Computed values

tetragonal La2Rh4Bi3Sb (P-4m2) / DFT-r2SCAN / average Bader volume per La atom 23.6 Å3 / average Bader volume per Rh atom 21.8 Å3 / average Bader volume per Bi atom 24.7 Å3 / average Bader volume per Sb atom 23.3 Å3
Sc6P2SeS3 (C2/m) / DFT-r2SCAN / average Bader volume per Sc atom 10.8 Å3 / average Bader volume per P atom 26.8 Å3 / average Bader volume per Se atom 27.8 Å3 / average Bader volume per S atom 25.5 Å3
Ca2MgPt4Zn3 (P-4m2) / DFT-r2SCAN / average Bader volume per Ca atom 13.7 Å3 / average Bader volume per Mg atom 6.0 Å3 / average Bader volume per Pt atom 27.5 Å3 / average Bader volume per Zn atom 14.6 Å3
tetragonal Mg3Ag2Sn (P4/mmm) / DFT-r2SCAN / average Bader volume per Mg atom 6.8 Å3 / average Bader volume per Ag atom 31.1 Å3 / average Bader volume per Sn atom 36.9 Å3